Calculated properties

* RaCaSbH in #129: r2SCAN+rVV10 magnetic moment 0.00 μB per formula unit
* V13O16 in C2: r2SCAN total spin moment 0.00 μB/formula unit
* MoC3OS2Cl7 in #7: r2SCAN+U+rVV10 magnetic moment 1.00 μB/formula unit
* AgNiFeF6 in #102: r2SCAN magnetic moment 3.00 μB per formula unit
* Sc5Ni2Te in #140: r2SCAN M_tot 0.00 μB per formula unit
* LiBSe2 in I-42d: r2SCAN magnetic moment per formula unit 0.00 μB
* MgSi2B2 in #164: r2SCAN+rVV10 total magnetic moment per formula unit 0.00 μB
* K8OsTa7O23N in #99: r2SCAN total magnetic moment per formula unit 0.00 μB
* BaSc2Se4 in #63: r2SCAN+rVV10 total spin moment 0.00 μB per formula unit
* TlLa5S8 in #82: r2SCAN net moment per formula unit 0.00 μB
* Al3C2 in C2/c: r2SCAN total spin moment 0.00 μB/formula unit
* MgFeGe2 in #63: r2SCAN M_tot 0.00 μB per formula unit
* Sc3TaRh4 in Im-3m: r2SCAN total spin moment per formula unit 0.00 μB
* CsTmHgS3 in Cmcm: r2SCAN+rVV10 (remark: 4f moments left out) total magnetic moment per formula unit 0.00 μB
* Sr10Sb2Te7 in #166: r2SCAN+rVV10 magnetic moment 0.00 μB per formula unit
* KYTiO4 in #62: r2SCAN magnetic moment 0.00 μB per formula unit
* ZrTiTe3 in #163: r2SCAN+rVV10 total spin moment 0.00 μB per formula unit
* La2MnRhO6 in #12: r2SCAN+U total spin moment 0.00 μB per formula unit
* rock salt uranium(II) oxide: HSE06 magnetic moment 2.15 μB/formula unit
* hexagonal FeInO3 in #194: HSE06 magnetic moment 0.00 μB per formula unit
* LiFeSi2O6 in C2/c: r2SCAN+U net magnetic moment 0.00 μB/formula unit
* Hg3F2 in #139: r2SCAN+D4 total magnetic moment per formula unit 0.00 μB
* TiNbB3 in #63: r2SCAN total spin moment 0.00 μB per formula unit
* barium superoxide in #15: r2SCAN+rVV10 magnetic moment 2.0 μB per formula unit
* MgTiNi in #180: PBE (remark: another spin order may be lower) magnetic moment per formula unit 0.96 μB
* potassium hexachlorotantalate(IV) in #14: r2SCAN+rVV10 net magnetic moment 1.00 μB/formula unit
* Mn2AlPd9 in #164: BEEF-vdW (remark: another spin order may be lower) magnetic moment 8.99 μB per formula unit
* CaMn2Bi2 in #11: r2SCAN magnetic moment per formula unit 0.00 μB
* KAgSe in P4/nmm: PBEsol magnetic moment per formula unit 0.00 μB
* K2MnI2Br4 in C2/m: r2SCAN+U+rVV10 magnetic moment per formula unit 3.00 μB
* CdZnS2 in #155: r2SCAN+rVV10 total magnetic moment 0.00 μB per formula unit
* TaNb2Se5 in #12: r2SCAN+rVV10 net moment 0.00 μB/formula unit